DFT results

Nb2AsP [#160] | DFT (PBEsol) (remark: doubtful) | Drude plasma energy (along c): 6.218 eV | resistivity times mean free path, ρλ (along c): 6.312 10⁻¹⁶ Ω m²
LaPt2Al2 [I4/mmm] | DFT (PBEsol) (remark: doubtful) | Drude plasma energy (along c): 4.179 eV
Zn2Ag2ZrSr [#164] | r2SCAN meta-GGA (remark: doubtful) | Drude plasma energy (along c): 2.030 eV | resistivity times mean free path, ρλ (along c): 48.80 10⁻¹⁶ Ω m²